Simulation summary

| Compound | Symmetry | Case | Theory | Remark | Result | expt. |
|---|---|---|---|---|---|---|
| Nb₃B₂ | No. 127 | absolute temperature 300 K | r2SCAN meta-GGA | metallic, and in good metals electrons carry most of the heat; the lattice part leaves out scattering by electrons, so may be too high | electronic thermal conductivity from the Wiedemann–Franz law at 300 K 83 W/m-K; phonon thermal conductivity 150 W/m-K; isotopically pure lattice thermal conductivity 150 W/m-K; phonon thermal conductivity for a grain size of 100 nm 43 W/m-K; lattice thermal diffusivity (D_lat) 58 mm²/s; C_V 2.56 MJ/(m³ K); heat-capacity-weighted anharmonic phonon linewidth as a percentage of frequency 0.15 | thermal conductivity 12 W/(m K) (300 K) |
| YScCu2Ga2 | P-3m1 | - | r2SCAN meta-GGA | metallic, and in good metals electrons carry most of the heat | κ_e at 300 K (Wiedemann–Franz, PBEsol) 28 W/m-K; B/G 1.52; longitudinal sound velocity 5.38 km s⁻¹; speed of sound (transverse waves) 3.19 km s⁻¹; average sound velocity 3.53 km s⁻¹; θ_D 403 K; minimum lattice thermal conductivity 0.96 W/m-K | - |
| Mn₂Co₃Ge | No. 164 | - | r2SCAN meta-GGA | metallic, and in good metals electrons carry most of the heat | κ_e at 300 K (Wiedemann–Franz, PBEsol) 24 W/m-K; B/G 1.80; longitudinal sound velocity 6.47 km s⁻¹; speed of sound (transverse waves) 3.65 km s⁻¹; average sound velocity 4.06 km s⁻¹; θ_D 536 K; minimum lattice thermal conductivity 1.5 W/m-K | - |
| CaRhPdGe₂ | No. 119 | - | r2SCAN meta-GGA | metallic, and in good metals electrons carry most of the heat | electronic thermal conductivity from the Wiedemann–Franz law at 300 K 29 W/m-K; B/G 2.51; longitudinal sound velocity 4.72 km s⁻¹; speed of sound (transverse waves) 2.41 km s⁻¹; average sound velocity 2.70 km s⁻¹; θ_D 305 K; minimum lattice thermal conductivity 0.77 W/m-K | - |
| YNi₄B | No. 191 | - | r2SCAN meta-GGA | metallic, and in good metals electrons carry most of the heat | electronic thermal conductivity from the Wiedemann–Franz law at 300 K 40 W/m-K; B/G 2.09; longitudinal sound velocity 6.12 km s⁻¹; speed of sound (transverse waves) 3.31 km s⁻¹; average sound velocity 3.69 km s⁻¹; θ_D 478 K; minimum lattice thermal conductivity 1.3 W/m-K | YNi4B (phase not stated): Debye temperature 458 K (calorimetric, low-temperature value, T < 12 K) |
| Y₃NiAl₃Ge₂ | No. 189 | - | r2SCAN meta-GGA | metallic, and in good metals electrons carry most of the heat | electronic thermal conductivity from the Wiedemann–Franz law at 300 K 16 W/m-K; B/G 1.49; longitudinal sound velocity 5.77 km s⁻¹; speed of sound (transverse waves) 3.43 km s⁻¹; average sound velocity 3.80 km s⁻¹; θ_D 422 K; minimum lattice thermal conductivity 0.98 W/m-K | - |
| Rh2Al5 | P63/mmc | at 300 K | r2SCAN meta-GGA | metallic, and in good metals electrons carry most of the heat; the lattice part leaves out scattering by electrons, so may be too high | electronic thermal conductivity from the Wiedemann–Franz law at 300 K 32 W/m-K; κ_L along a 4.8 W/m-K; lattice thermal conductivity κ_l in the b direction 4.8 W/m-K; κ_lat (c axis) 6.2 W/m-K | - |
| Y₂PtAl₃ | No. 166 | - | r2SCAN meta-GGA | metallic, and in good metals electrons carry most of the heat | electronic thermal conductivity from the Wiedemann–Franz law at 300 K 31 W/m-K; B/G 1.68; longitudinal sound velocity 5.39 km s⁻¹; speed of sound (transverse waves) 3.10 km s⁻¹; average sound velocity 3.45 km s⁻¹; θ_D 383 K; minimum lattice thermal conductivity 0.90 W/m-K | - |